Simulation summary

Task: estimate the HSE06 with independent particles result for In$_2$TeS$_2$ (I4$_1$md).
Answer: ion-clamped IPA dielectric constant computed on HSE06 bands 5.60 and optical absorption coefficient at 248 nm (HSE06 bands) 77.31 per μm